* monoclinic K2LiPaS4 [No. 10]: r2SCAN+rVV10 nearest neighbours (Pa–S) 2.55 Å, nearest neighbours (Li–S) 2.67 Å, nearest neighbours (K–S) 3.11 Å
* monoclinic Ba3NF3 [No. 11], V_Ba defect, 2e (0.22, 0.25, 0.92): r2SCAN with HSE06 band edges (remark: further charges may be stable) transition level above valence band (-1/-2) 0.75 eV, transition level below conduction band (-1/-2) 1.52 eV
* orthorhombic BaEr2CoO5 [No. 71]: DFT-r2SCAN mean field temperature without 4f moments 342 K, Curie Weiss temperature without 4f moments -333 K, magnon bandwidth 62 meV, fastest magnon speed 35 km/s, slowest magnon speed 0.42 km/s
* BaRh5P2 [Immm]: r2SCAN, quasi-harmonic to first order mean linear thermal expansion at 300 K by r2SCAN 10.8 10⁻⁶/K, mean linear thermal expansion from 300 to 1000 K by r2SCAN 11.3 10⁻⁶/K, mean Grüneisen parameter at 300 K by r2SCAN 1.93, thermal pressure coefficient at 300 K by r2SCAN 4.56 MPa/K